First-principles data

compound	symmetry	case	method	remark	result
intermetallic Sr2Ag4Zn3Sn	P-4m2	-	r2SCAN	-	mean Bader effective charge Q_B of Sr 1.42 e; mean Bader effective charge Q_B of Ag -0.64 e; mean Bader effective charge Q_B of Zn -0.04 e; mean Bader effective charge Q_B of Sn -0.16 e
potassium calcium magnesium arsenide K2CaMgAs2	P-4m2	-	r2SCAN+rVV10	-	V_zz(K) 0.38 ×10²¹ V/m²; K quadrupolar asymmetry parameter η_Q 0.30; K quadrupolar coupling magnitude 0.552 MHz; highest-frequency K NQR line 0.280 MHz; V_zz(Ca) 1.19 ×10²¹ V/m²; Ca quadrupolar asymmetry parameter η_Q 0.00
thulium cobalt boride TmCo3B2	P6/mmm	-	r2SCAN	4f moments left out	logarithmic volume derivative of the magnetic moment 3.17; bulk modulus (K) 217 GPa
calcium nickel ruthenium oxide Ca2NiRuO6	C2/m	(20-1) surface plane, a half layer of O termination above a half layer of Ru, a half layer of O and Ca, from the bulk band edges	r2SCAN	-	valence band maximum below the vacuum level 5.71 eV
Al5PAsSb3	R3m	-	SevenNet-0 (machine-learned potential)	-	lowest Γ-point phonon frequency excluding acoustic modes (imaginary reported as negative) 36.71 1/cm
platinum copper germanide Pt6Cu5Ge	Cmmm	-	r2SCAN	-	mean Bader effective charge Q_B of Pt -0.47 e; mean Bader effective charge Q_B of Cu 0.40 e; mean Bader effective charge Q_B of Ge 0.82 e
intermetallic Sr2HgIn3	Cm	-	r2SCAN	-	atomic volume 29.3 Å³/atom
non-crystalline Ge15As34Se51 (at.%)	-	-	r2SCAN+rVV10	a learned potential made the glass; this method failed its lab check; its conductivities tend to be low	vibrational thermal conductivity at 600 K in the Allen–Feldman model 0.152 W/(m·K)
strontium lanthanum iron oxide Sr2LaFe2O7	I4/mmm	-	r2SCAN+U	-	average Bader volume of Sr 16.4 Å³; average Bader volume of La 17.1 Å³; average Bader volume of Fe 6.8 Å³; average Bader volume of O 12.8 Å³
As	Imma	-	LDA	-	density of states within about 0.4 eV of the Fermi energy 0.134 states/eV per atom
AsMgPSi	I212121	As vacancy (V_As)	r2SCAN with HSE06 band edges	-	ZPL position for electron capture by a center of charge +1 1.01 eV; lattice reorganization energy λ (e⁻ capture, initial q = +1) 0.28 eV; mean phonon energy ħω for electron capture at q = +1 32 meV; lower-bound estimate of the Huang–Rhys parameter S for electron trapping in charge state +1 8.7; configuration-coordinate crossing-point barrier for electron capture by the +1 charge state 0.49 eV; luminescence peak if a centre of charge +1 captures an electron radiatively 0.74 eV
cesium sodium telluride CsNaTe	P4/nmm	Cs vacancy (V_Cs)	r2SCAN+rVV10 with HSE06 band edges	further charges may be stable	(-1/0) acceptor level above the valence band 0.55 eV; (-1/0) acceptor level below the conduction band 2.35 eV